Mn2CuGa (space group P4/mmm)
functional: PBEsol
volume of the conventional unit cell: 49.54 Å³
number of atoms in the cell: 4
volume per atom: 12.39 Å³

CaGaN (space group P4/nmm)
functional: r2SCAN
unit cell volume (6 atoms): 95.22 Å³

wurtzite gallium(III) phosphide
functional: PET-OMat-S (machine-learned potential)
cell volume V: 83.62 Å³
number of atoms in the cell: 4

AgCd2AlS4 (space group I-42m, No. 121)
functional: vdW-DF3-opt1
cell volume (16 atoms): 365.9 Å³
volume per atom: 22.87 Å³

Ir2Si3Te3 (space group R-3, No. 148)
functional: r2SCAN+rVV10
cell volume V (hexagonal axes, 96 atoms): 2064 Å³
volume per atom: 21.50 Å³

rubidium hydrogen sulfide (RbHS) (space group I4/m, No. 87)
functional: HSE06
unit-cell volume (24 atoms): 565.7 Å³
volume per atom: 23.57 Å³

Ba5Nb2O9(O2) (space group C2/m)
functional: r2SCAN
conventional cell volume: 563.4 Å³
number of formula units Z: 2

Ac2SeTeH2 (space group P-3m1, No. 164)
functional: PBEsol
volume of the unit cell: 136.3 Å³
number of atoms in the cell: 6

carbon dioxide-III
functional: HSE06+D3
remark: doubtful: two programs disagree under rVV10
volume of the unit cell: 182.1 Å³
number of atoms in the cell: 12

TiSiC2 (space group P3m1, No. 156)
functional: WC
unit-cell volume (4 atoms): 46.21 Å³

manganosite (manganese monoxide)
functional: PBE+U
unit cell volume (8 atoms): 91.68 Å³
volume per atom: 11.46 Å³

Ta2Ru (space group Fmmm, No. 69)
functional: HSE06
unit cell volume (Z = 4): 196.8 Å³